Simulation summary

| Compound | Symmetry | System | Theory | Remark | Result |
|---|---|---|---|---|---|
| amorphous Sn0.6In0.26Ga0.14O1.8 | - | - | r²SCAN+rVV10 | a learned potential made the glass | constant-volume specific heat (harmonic approximation, 100 K) 0.160 J g⁻¹ K⁻¹; constant-volume specific heat (harmonic approximation, 150 K) 0.239 J g⁻¹ K⁻¹; constant-volume specific heat (harmonic approximation, 200 K) 0.300 J g⁻¹ K⁻¹; constant-volume specific heat (harmonic approximation, 250 K) 0.346 J g⁻¹ K⁻¹; constant-volume specific heat (harmonic approximation, 300 K) 0.380 J g⁻¹ K⁻¹; constant-volume specific heat (harmonic approximation, 400 K) 0.423 J g⁻¹ K⁻¹ |
| NbP4O12 | C2/c, no. 15 | - | r²SCAN | - | energy above the convex hull 16 meV per atom; atomization energy per atom 5.51 eV atom⁻¹; mass density 3.02 g/cc |
| KSb4O6I | P6/mmm, no. 191 | - | r²SCAN | - | minimum antimony–oxygen bond distance d_min 1.97 Å; minimum potassium–oxygen bond distance d_min 3.33 Å; minimum antimony–iodine bond distance d_min 3.93 Å |
| Bi2Si3O9 | P63/m | +2.4% uniaxial strain along [1-100] | HSE06 | - | calculated E_gap 5.07 eV |